- Mn2FePb3 (space group Cmmm): PET-OMat-S (machine-learned potential) unit cell volume 244.6 Å³, number of atoms in the cell 12
- β-barium hexafluorozirconate: SCAN+rVV10 volume of the unit cell (Z = 4) 465.9 Å³
- diamond cubic silicon (space group Fd-3m): GFN1-xTB (tight binding) unit cell volume (8 atoms) 175.9 Å³
- SiSeSF5 (space group Cm): HSE06+D3(BJ) cell volume V 240.6 Å³, number of atoms in the cell 16